HfNbC$_{2}$ (hafnium niobium carbide) (space group No. 123) by MACE-MPA-0 (machine-learned potential) → cell volume V (Z = 1) 47.91 Å³, volume per atom 11.98 Å³
D023 hafnium trialuminide (space group No. 139) by MACE-MPA-0 (machine-learned potential) → cell volume V 270.7 Å³, number of formula units Z 4
KCuNbN$_{2}$ (potassium copper niobium nitride) (space group No. 115) by SevenNet-0 (machine-learned potential) → cell volume V 86.61 Å³, number of formula units Z 1
KNa$_{2}$LaI$_{6}$ (potassium sodium lanthanum iodide) (space group No. 146) by PBEsol → cell volume V (hexagonal axes, 30 atoms) 1262 Å³
C-type lanthana by PBEsol → cell volume V (Z = 16) 1433 Å³
Cd$_{2}$As$_{3}$P (space group No. 5) by PBEsol → cell volume V 286.5 Å³, number of formula units Z 2
SnB$_{2}$O$_{4}$ (space group No. 60) by r²SCAN → cell volume V 323.1 Å³, number of atoms in the cell 28, volume per atom 11.54 Å³
stannite ZnCu$_{2}$SiTe$_{4}$ (space group No. 121) by LDA → cell volume V 406.0 Å³, number of formula units Z 2
Zr$_{2}$C (dizirconium carbide) (space group No. 164) by r²SCAN+rVV10 → cell volume V (6 atoms) 104.2 Å³
Au2O3Se3S (space group P1) by HSE06+D3 → cell volume V (63 atoms) 1190 Å³
Tl3NbO4 (space group P63) by r²SCAN → cell volume V 391.4 Å³, number of formula units Z 2
NaErCl$_{4}$ (sodium erbium chloride) (space group No. 13) by r²SCAN → cell volume V 322.6 Å³, number of atoms in the cell 12, volume per atom 26.88 Å³